Calculated properties

| Compound | Symmetry | Case | Functional | Result |
|---|---|---|---|---|
| CuNbS3 | Pnma | interstitial H | r2SCAN with HSE06 band edges | unpaired-electron count n$_{unp}$ at a net charge of +1 0.00; unpaired-electron count n$_{unp}$ at a net charge of 0 1 |
| Al17O21N3 | P1 | Fe on Al's site, site 1a at 0.0 1.0 0.51 | r2SCAN with HSE06 band edges | unpaired-electron count n$_{unp}$ at a net charge of +1 2; unpaired-electron count n$_{unp}$ at a net charge of 0 5; unpaired-electron count n$_{unp}$ at a net charge of -1 4; unpaired-electron count n$_{unp}$ at a net charge of -2 3 |